According to PBEsol, a LaPtGe(105) slab [I41md, no. 109] has a surface energy of 1.2 J/m2. At the r2SCAN+rVV10 level, Tl2Cd5Se8 [I-4m2, no. 119] shows a bulk modulus of 40 GPa.